At the DFT (r2SCAN) level, Ba2MgGa (space group Cmcm) shows an energy above hull of 0.0 meV/atom, a cohesive energy of 2.46 eV/atom, a states at Fermi level of 0.61 per eV per atom, an unenhanced Sommerfeld coefficient of 5.80 mJ/(mol K²) and a density of 4.35 g/cm³.

At the DFT (r2SCAN) level, NiPdO (space group P4/mmm) shows an energy above hull of 341 meV/atom, a cohesive energy of 4.30 eV/atom, a states at Fermi level of 0.40 per eV per atom, an unenhanced Sommerfeld coefficient of 2.82 mJ/(mol K²) and a density of 8.67 g/cm³.

According to DFT (r2SCAN), La₄SnGeO (space group Cmcm) has an energy above hull of 74 meV/atom, a cohesive energy of 5.13 eV/atom, a states at Fermi level of 0.74 per eV per atom, an unenhanced Sommerfeld coefficient of 12.18 mJ/(mol K²), a density of 6.30 g/cm³ and a formation energy with spin-orbit coupling of -1.461 eV/atom.

At the DFT (r2SCAN) level, La3Pd4Au2 (space group C2/m) shows an energy above hull of 49 meV/atom, a cohesive energy of 4.73 eV/atom, a states at Fermi level of 0.47 per eV per atom, an unenhanced Sommerfeld coefficient of 9.99 mJ/(mol K²), a density of 9.92 g/cm³ and a formation energy with spin-orbit coupling of -0.837 eV/atom.

According to PET-OMAD-S (machine-learned potential), L12 Pd₃Sn has a mean linear thermal expansion coefficient at 300 K of 12.90 10⁻⁶/K, a mean Grüneisen parameter at 300 K of 2.476, a heat capacity at constant pressure at 300 K of 99.00 J/(mol K) and an entropy at 298.15 K of 152.36 J/(mol K). Experiment gives Pd3Sn (Pm-3m) a linear thermal expansion coefficient of 12.8 10⁻⁶/K (293 K).

At the DFT (r2SCAN) level, Nb₂CrMn (space group Fm3̄m) shows an energy above hull of 105 meV/atom, a cohesive energy of 4.80 eV/atom, a states at Fermi level of 0.44 per eV per atom, an unenhanced Sommerfeld coefficient of 4.16 mJ/(mol K²) and a density of 8.36 g/cm³.

According to PET-MAD, harmonic, on a structure that the potential relaxed and DFT didn't, Zn₃InN₃ (space group P4̄m2) has a ratio of the lowest phonon gap's upper edge to its lower (1 if there is no gap) by a learned potential of 1.09, a zero-point energy by a learned potential of 55.3 meV per atom and a vibrational entropy at 298 K by a learned potential of 176.4 J/(mol K).

According to PBEsol+DMFT, TaRu₂ (space group I4/mmm) has an electronic heat capacity coefficient γ of 7.620 mJ/(mol K²).

At the PBEsol+DMFT level, Hf₂Ir₂Co₂InGa (space group P4̄m2) shows an electronic heat capacity coefficient γ of 47.552 mJ/(mol K²).

According to r2SCAN+rVV10, K₂Te₃ (space group Pnma) has a vibrational entropy (50 K) of 52.5 J/(mol K), a vibrational entropy (100 K) of 117.0 J/(mol K), a vibrational entropy (200 K) of 196.5 J/(mol K), a vibrational entropy (298 K) of 244.5 J/(mol K), a vibrational entropy (600 K) of 331.0 J/(mol K) and a vibrational entropy (1000 K) of 394.5 J/(mol K).

According to DFT (r2SCAN), Co₃Ni₆Pt (space group P2₁/m) has an energy above hull of 53 meV/atom, a cohesive energy of 4.78 eV/atom, a states at Fermi level of 1.03 per eV per atom, an unenhanced Sommerfeld coefficient of 24.4 mJ/(mol K²), a density of 10.75 g/cm³ and a formation energy with spin-orbit coupling of 0.001 eV/atom.

According to DFT (r2SCAN), Sc6Al2ON (space group Fm-3m) has an energy above hull of 0.0 meV/atom, a cohesive energy of 5.29 eV/atom, a states at Fermi level of 0.55 per eV per atom, an unenhanced Sommerfeld coefficient of 13.1 mJ/(mol K²) and a density of 3.48 g/cm³.

At the r2SCAN+rVV10 level, CsCoScSe3 (space group Cmcm) shows a vibrational entropy (50 K) of 36.0 J/(mol K), a vibrational entropy (100 K) of 93.0 J/(mol K), a vibrational entropy (200 K) of 177.6 J/(mol K), a vibrational entropy (298 K) of 233.4 J/(mol K), a vibrational entropy (600 K) of 335.4 J/(mol K) and a vibrational entropy (1000 K) of 411.6 J/(mol K).

According to DFT (r2SCAN), Nb₅Rh (space group Cmmm) has an energy above hull of 29 meV/atom, a cohesive energy of 6.46 eV/atom, a states at Fermi level of 0.64 per eV per atom, an unenhanced Sommerfeld coefficient of 9.06 mJ/(mol K²) and a density of 9.13 g/cm³.

According to DFT (r2SCAN), SrCu₂ZnGa (space group Imm2) has an energy above hull of 92 meV/atom, a cohesive energy of 2.97 eV/atom, a states at Fermi level of 0.40 per eV per atom, an unenhanced Sommerfeld coefficient of 4.70 mJ/(mol K²) and a density of 6.19 g/cm³.

According to DFT (r2SCAN), CaCoZn (space group Cm) has an energy above hull of 117 meV/atom, a cohesive energy of 2.81 eV/atom, a states at Fermi level of 0.29 per eV per atom, an unenhanced Sommerfeld coefficient of 2.07 mJ/(mol K²) and a density of 4.84 g/cm³.

At the DFT (r2SCAN) level, IrSn2 (space group Fm-3m) shows a vibrational entropy (50 K) of 16.2 J/(mol K), a vibrational entropy (100 K) of 47.7 J/(mol K), a vibrational entropy (200 K) of 92.7 J/(mol K), a vibrational entropy (298 K) of 121.2 J/(mol K), a vibrational entropy (600 K) of 172.8 J/(mol K) and a vibrational entropy (1000 K) of 210.9 J/(mol K).

According to r2SCAN+rVV10, La3AlO (space group Pm-3m) has a vibrational entropy (50 K) of 26.0 J/(mol K), a vibrational entropy (100 K) of 71.5 J/(mol K), a vibrational entropy (200 K) of 139.0 J/(mol K), a vibrational entropy (298 K) of 184.0 J/(mol K), a vibrational entropy (600 K) of 268.0 J/(mol K) and a vibrational entropy (1000 K) of 331.0 J/(mol K).

According to PBEsol+DMFT, a (11-20) film of TiAgIn (about 9 Å thick, with Au for the outermost Ag) has an electronic heat capacity coefficient γ of 9.318 mJ/(mol K²).

According to DFT (r2SCAN), CoPdPt14 (space group Amm2) has an energy above hull of 48 meV/atom, a cohesive energy of 5.53 eV/atom, a states at Fermi level of 1.52 per eV per atom, an unenhanced Sommerfeld coefficient of 57.3 mJ/(mol K²), a density of 19.87 g/cm³ and a formation energy with spin-orbit coupling of -0.002 eV/atom.

According to DFT (r2SCAN), Pt₄InB (space group C2/c) has an energy above hull of 78 meV/atom, a cohesive energy of 5.56 eV/atom, a states at Fermi level of 0.34 per eV per atom, an unenhanced Sommerfeld coefficient of 4.86 mJ/(mol K²), a density of 16.6 g/cm³ and a formation energy with spin-orbit coupling of -0.299 eV/atom.

According to DFT (r2SCAN), Ba₂CaB₆O₁₂ (space group R3̄c) has an isochoric heat capacity (50 K) of 69 J/(mol K), an isochoric heat capacity (100 K) of 153 J/(mol K), an isochoric heat capacity (200 K) of 248 J/(mol K), an isochoric heat capacity (298 K) of 315 J/(mol K), an isochoric heat capacity (600 K) of 428 J/(mol K) and an isochoric heat capacity (1000 K) of 481 J/(mol K).

At the PBEsol+DMFT level, HfTa4MoSi4 (space group P4/m) shows an electronic heat capacity coefficient γ of 15.07 mJ/(mol K²).

At the DFT (r2SCAN) level, ordered Ba₀.₅Sr₀.₅Mg₅ (space group Pmmm) shows an energy above hull of 19 meV/atom, a cohesive energy of 1.81 eV/atom, a states at Fermi level of 0.56 per eV per atom, an unenhanced Sommerfeld coefficient of 7.86 mJ/(mol K²) and a density of 2.27 g/cm³.

At the DFT (r2SCAN) level, VZn3Ga3 (space group R-3m) shows an energy above hull of 26 meV/atom, a cohesive energy of 2.64 eV/atom, a states at Fermi level of 0.25 per eV per atom, an unenhanced Sommerfeld coefficient of 4.06 mJ/(mol K²) and a density of 6.96 g/cm³.

At the r2SCAN+DMFT at 600 K with a fixed double counting level, Ti₃Sn (space group Pm3̄m) shows a magnetic ions' share of the states at the poorer edge of the gap by DMFT, taken as 0 if there is no gap or a wide band sets it of 0.00 % and an electronic heat capacity coefficient by DMFT of 11.68 mJ/(mol K²).

According to PBEsol+DMFT, PtCo₅Al₆ (space group Cmmm) has an electronic heat capacity coefficient γ of 38.22 mJ/(mol K²).

According to harmonic phonons in HSE06 (with PBEsol+U's Born charges), MgFeGe₂O₆ (space group C2/c) has a vibrational entropy at 298 K by HSE06 of 172 J/(mol K), a harmonic heat capacity at 298 K by HSE06 of 182 J/(mol K), a ratio of the lowest phonon gap's upper edge to its lower (1 if there is no gap) by HSE06 of 1.04, a highest phonon at Γ without the LO shift by HSE06 of 849 cm⁻¹, a most imaginary phonon (negative, or 0 if there is none) by HSE06 of 0 cm⁻¹ and a lowest optical phonon at Γ (negative if imaginary) by HSE06 of 111 cm⁻¹.

According to a learned potential, harmonic, on a structure that the potential relaxed and DFT didn't, Na₂MgMnF₆ (space group P2₁/c) has a ratio of the lowest phonon gap's upper edge to its lower (1 if there is no gap) by a learned potential of 1, a zero-point energy by a learned potential of 48.1 meV per atom and a vibrational entropy at 298 K by a learned potential of 246 J/(mol K).

According to DFT (r2SCAN), Ag₃Sn with gold occupying 4 out of 18 silver sites and antimony occupying 1 out of 6 tin sites has a volume change on forming from the elements of -5.58 %, a heat of formation of -0.0288 eV/atom and an energy above competing phases of 0.040 eV/atom.

According to DFT (r2SCAN), α-LaB₃O₆ has a vibrational entropy (50 K) of 8 J/(mol K), a vibrational entropy (100 K) of 33 J/(mol K), a vibrational entropy (200 K) of 89 J/(mol K), a vibrational entropy (298 K) of 138 J/(mol K), a vibrational entropy (600 K) of 260 J/(mol K) and a vibrational entropy (1000 K) of 372 J/(mol K).

According to r2SCAN, harmonic, at constant volume, Bi2MgSnO6 (space group P21/c) has a harmonic heat capacity at 298 K by r2SCAN of 205 J/(mol K).